DFT results

Compound, Symmetry, Method, Result
NaMn₃Si₃, "P6₃/m, no. 176", DFT-r2SCAN, unit-cell volume (Z = 2) 201.9 Å³
CuHg₂InSe₄, "Pmn2₁, no. 31", DFT-r2SCAN, unit-cell volume 431.0 Å³; number of atoms in the cell 16
Ni3AgCu4, Pmm2, SevenNet-l3i5 (machine-learned potential), unit-cell volume (8 atoms) 96.91 Å³
pyrite-type NiP₂, -, DFT-r2SCAN, unit-cell volume (12 atoms) 161.0 Å³
Hg2Cd2Se2TeS, P1, DFT (LDA), unit-cell volume 220.4 Å³; number of atoms in the cell 8
CuTlSSe, "Pmm2, no. 25", PET-MAD-S 1.6 (machine-learned potential), unit-cell volume (Z = 1) 95.53 Å³
TiZr₂TaSi₄, "Pmmm, no. 47", DFT-PBEsol, unit-cell volume 128.8 Å³; number of atoms in the cell 8
CaB₅O₇F₃, "Cmc2₁, no. 36", DFT-r2SCAN, unit-cell volume (Z = 4) 659.2 Å³